Simulation summary

ordered K₀.₅Na₀.₅Au₂ in #216 (wavelength: 633, thickness: 10) was studied in DFT (r2SCAN), where its b* component in CIE L*a*b* color space equals 7, its CIELAB chroma equals 23, its solar absorptance of a flat surface equals 34 %, its luminous transmittance in daylight (10 nm film) equals 57 %, its hyperbolic bandwidth equals 0.00 eV and its ΔR between polarizations at 633 nm equals 0 points.